Cl5 N1 Sc4 in C2/m, no. 12
functional: r2SCAN
volume of the conventional unit cell: 384.6 Å³
number of atoms in the cell: 20
volume per atom: 19.23 Å³

Au1 Mo8 O48 Rb8 Sb7 in C2, no. 5
functional: r2SCAN
volume of the conventional unit cell (144 atoms): 2199 Å³

w-boron nitride in P6_3mc, no. 186
functional: PET-MAD-S 1.6 (machine-learned potential)
volume of the conventional unit cell (Z = 2): 23.56 Å³

silver aluminum gallium selenide (Ag2AlGaSe4) in I-4, no. 82
functional: r2SCAN
volume of the conventional unit cell: 396.7 Å³
number of formula units Z: 2

scandium oxide hydroxide (ScO(OH)) in Pmn2_1, no. 31
functional: PBE0
volume of the conventional unit cell (8 atoms): 75.68 Å³

strontium ruthenium selenide (Sr3Ru2Se7) in I4/mmm, no. 139
functional: PBEsol
volume of the conventional unit cell: 567.0 Å³
number of atoms in the cell: 24

barium silver selenide (BaAg2Se2) in Pnma, no. 62
functional: r²SCAN+rVV10
volume of the conventional unit cell (20 atoms): 509.0 Å³

tin silicide (SnSi5) in P3m1, no. 156
functional: PBEsol
volume of the conventional unit cell (Z = 1): 133.1 Å³

Cs1 In8 Ir3 Ni6 Sb2 in R-3m, no. 166
functional: r²SCAN+rVV10
volume of the conventional unit cell (hexagonal axes): 2437 Å³
number of atoms in the cell: 120
volume per atom: 20.31 Å³

scandium osmium oxide (ScOsO4) in P2/c, no. 13
functional: r2SCAN
volume of the conventional unit cell (12 atoms): 136.4 Å³

Al2 As1 In3 N4 in Cm, no. 8
functional: PBEsol
volume of the conventional unit cell: 311.6 Å³
number of atoms in the cell: 20
volume per atom: 15.58 Å³

Ba6MgAl in I4/mmm
functional: r2SCAN
volume of the conventional unit cell (Z = 2): 846.1 Å³
volume per atom: 52.88 Å³

Cr1 Se1 Te1 in P3m1, no. 156
functional: rVV10
volume of the conventional unit cell: 71.57 Å³
number of atoms in the cell: 3

YSi3 in I4/mmm
functional: PBEsol
volume of the conventional unit cell (Z = 8): 548.5 Å³

Cu-Al compound CuAl3 in Pm-3n, no. 223
functional: LDA
volume of the conventional unit cell (Z = 2): 116.6 Å³

Ta-W-Mo compound TaWMo in Fmm2, no. 42
functional: EAM (force field)
volume of the conventional unit cell (Z = 4): 196.8 Å³